DFT results

According to r²SCAN, Ti₃Ru₂Ir (I4/mmm) (under biaxial strain of +2.4% in the (001) plane, other dimensions fixed) has a density of states within about 0.4 eV of the Fermi level of 0.928 states/eV per atom, an energy relative to the unstrained cell of 24.73 meV/atom and a mean in-plane stress, positive in tension of 11.30 GPa.

At the HSE level, Co substituting for Ga in Zn3GaO4 (I-42m) (1 in 4) shows a density of states within about 0.4 eV of the Fermi level of 0.077 states/eV per atom, a spin polarisation near the Fermi level of -0.85 %, a net spin moment of the cell of 2.989 μB and a largest spin moment on one atom of 2.595 μB.

According to r²SCAN, PdSn₃ (Cmce) (under biaxial strain of +1% in the (001) plane, other dimensions fixed) has a density of states within about 0.4 eV of the Fermi level of 0.361 states/eV per atom, an energy relative to the unstrained cell of 2.266 meV/atom and a mean in-plane stress, positive in tension of 1.572 GPa.

At the optB88-vdW level, a neutral Ta interstitial in TaMo3S7Te (P3m1) (36-atom cell) shows a density of states within about 0.4 eV of the Fermi level of 0.240 states/eV per atom.